We ran CHGNet 0.3.0+D3(BJ) (machine-learned potential) on LiHgBr3 [C2/m] (+1% biaxial strain in the (001) plane) (remark: without LO-TO splitting) and found that its highest phonon wavenumber at q = 0 (without LO–TO splitting) is 217 1/cm.

When MoCr4Mg [F-43m] is calculated with PET-OMat-S (machine-learned potential) (remark: without LO-TO splitting), the highest phonon wavenumber at q = 0 (without LO–TO splitting) is 369 1/cm.